Calculated properties

r2SCAN gives a random alloy of ZrO1.875Te0.125 (P21/c) (remark: The cell didn't keep the structure that is given, since its atoms moved up to 1.7 Å from their sites, so its values are those of a distorted form) a formation energy of -3.43 eV/atom.

r2SCAN+rVV10 predicts that a film of trigonal SiO2(10-10) on SrCaGe(001) has a shortest distance across of 2.28 Å.

r2SCAN gives SmPd2Ge (Pnma, no. 62) a mean Bader charge (Sm) of 1.62 e, a mean Bader charge (Pd) of -0.72 e and a mean Bader charge (Ge) of -0.17 e.

r2SCAN gives Ti2Nb2C3 (C2/m, no. 12) a percent change of axes for 1 percent of volume (a) of 0.37, a percent change of axes for 1 percent of volume (b) of 0.34 and a percent change of axes for 1 percent of volume (c) of 0.32.

r2SCAN gives NiHf2S4 (Cm) (remark: may be too low, without LO-TO splitting) a highest phonon frequency of 414 cm-1.

r2SCAN gives YTi2Si2 (I4/mmm, no. 139) a mean Bader charge (Y) of 1.67 e, a mean Bader charge (Ti) of 0.96 e and a mean Bader charge (Si) of -1.80 e.

r2SCAN gives Ba7Ti2Ta4O21 (R-3m, no. 166) (temperature: 300 K) a median free path (heat carriers) of 22 nm, a median speed (heat carriers) of 2.5 km/s and a median lifetime (heat carriers) of 8.4 ps.

r2SCAN+rVV10 predicts that α-bismuth monobromide has an isochoric specific heat at 298 K of 0.170 J/(g K).

r2SCAN+U+rVV10 predicts that FrV2Br6 (C2/m, no. 12) has a magnetisation of 0.18 T and a spin polarisation at Fermi level of 100 %.

r2SCAN gives Ni4IrPd (P4/mmm) a colour CIELAB (L*) of 87, a colour CIELAB (a*) of 3, a colour CIELAB (b*) of 4 and a colour CIELAB (C*) of 6.

r2SCAN+rVV10 predicts that Ga2V3S6 (P-3, no. 147) has a theoretical band gap of 0.43 eV.

PBEsol gives NaCuHgSiSSe3 (P1) a volume of 23.6 Å³/atom.

r2SCAN predicts that Y2Mg3Cu (R-3m, no. 166) has an electrons per atom (filled shells, Y 4d) of 2.4, a band centre from the Fermi level (filled shells, Y 4d) of -1.29 eV, an electrons per atom (filled shells, Cu 3d) of 9.8 and a band centre from the Fermi level (filled shells, Cu 3d) of -2.74 eV.

HSE06 gives Rb2Zn(N3)4 (Pca21) a theoretical least direct gap of 5.27 eV and a theoretical band gap with spin-orbit coupling of 5.27 eV.

PET-OMAD-S (machine-learned potential) predicts that Al2B3P4Sb (R3m, no. 160) has a lowest optical phonon at the zone centre (negative if imaginary) of 71.92 cm⁻¹.

r2SCAN predicts that KLiRu2O8 (C2/m, no. 12) has an electrons per atom (filled shells, K 3p) of 6.0, a band centre from the Fermi level (filled shells, K 3p) of -12.99 eV, an electrons per atom (filled shells, Ru 4d) of 5.2, a band centre from the Fermi level (filled shells, Ru 4d) of -6.97 eV, an electrons per atom (filled shells, O 2p) of 4.7 and a band centre from the Fermi level (filled shells, O 2p) of -4.26 eV.